Y₃Pd₂Sn₃ [P6̄2m, No. 189] by r²SCAN -> energy above hull 77 meV/atom, cohesive energy 4.67 eV/atom, states at Fermi level 0.46 per eV per atom, unenhanced Sommerfeld coefficient 8.80 mJ/(mol K²), density 7.38 g/cm³, formation energy with spin-orbit coupling -0.877 eV/atom
antifluorite Li₂S [Fm3̄m, No. 225] by r²SCAN -> vibrational entropy (50 K) 1.5 J/(mol K), vibrational entropy (100 K) 10.2 J/(mol K), vibrational entropy (200 K) 36.0 J/(mol K), vibrational entropy (298 K) 58.8 J/(mol K), vibrational entropy (600 K) 106.2 J/(mol K), vibrational entropy (1000 K) 143.1 J/(mol K); vs experiment: standard entropy = 60.7 J/(mol K) (cubic, 298 K)
a-Ge₄₆Si₁₇Se₃₇ by r²SCAN+rVV10 (remark: a learned potential made the glass) -> vibrational entropy at 300 K 4.20 k_B per atom, zero-point energy 34.2 meV/atom
Ag₆MnGeS₈ [F4̄3m, No. 216] by r²SCAN -> isochoric heat capacity (50 K) 149 J/(mol K), isochoric heat capacity (100 K) 250 J/(mol K), isochoric heat capacity (200 K) 341 J/(mol K), isochoric heat capacity (298 K) 370 J/(mol K), isochoric heat capacity (600 K) 392 J/(mol K), isochoric heat capacity (1000 K) 397 J/(mol K)
TiPd₁₄Cu [P4/mmm, No. 123] by r²SCAN -> energy above hull 15 meV/atom, cohesive energy 4.33 eV/atom, states at Fermi level 1.03 per eV per atom, unenhanced Sommerfeld coefficient 39.0 mJ/(mol K²), density 11.3 g/cm³
Hf₂Ti₂O [P4/mmm, No. 123], +1% uniaxial strain along [110] by PBEsol+DMFT -> electronic heat capacity coefficient γ 9.790 mJ/(mol K²)
rorisite (CaClF) [P4/nmm, No. 129] by r²SCAN -> isochoric heat capacity (50 K) 12.9 J/(mol K), isochoric heat capacity (100 K) 38.1 J/(mol K), isochoric heat capacity (200 K) 60.9 J/(mol K), isochoric heat capacity (298 K) 68.1 J/(mol K), isochoric heat capacity (600 K) 72.9 J/(mol K), isochoric heat capacity (1000 K) 74.1 J/(mol K)
ScIn₂ [I4₁/amd, No. 141] by r²SCAN -> energy above hull 7 meV/atom, cohesive energy 3.40 eV/atom, states at Fermi level 0.56 per eV per atom, unenhanced Sommerfeld coefficient 3.96 mJ/(mol K²), density 6.72 g/cm³
Mg2Ru5AlB2 [P4/mbm] by r²SCAN -> energy above hull 89 meV/atom, cohesive energy 5.38 eV/atom, states at Fermi level 0.71 per eV per atom, unenhanced Sommerfeld coefficient 16.6 mJ/(mol K²), density 7.83 g/cm³
Pt₂Ga [P6₃/mmc, No. 194] by r²SCAN -> energy above hull 47 meV/atom, cohesive energy 5.26 eV/atom, states at Fermi level 0.23 per eV per atom, unenhanced Sommerfeld coefficient 1.59 mJ/(mol K²), density 16.96 g/cm³, formation energy with spin-orbit coupling -0.487 eV/atom
Ta5Ir4Au [P4/mmm] by r²SCAN -> energy above hull 34 meV/atom, cohesive energy 7.70 eV/atom, states at Fermi level 0.72 per eV per atom, unenhanced Sommerfeld coefficient 17.0 mJ/(mol K²), density 19.27 g/cm³, formation energy with spin-orbit coupling -0.542 eV/atom
Zr₂TiZn [P4/mmm, No. 123] by r²SCAN -> energy above hull 52 meV/atom, cohesive energy 4.49 eV/atom, states at Fermi level 0.72 per eV per atom, unenhanced Sommerfeld coefficient 6.80 mJ/(mol K²), density 6.41 g/cm³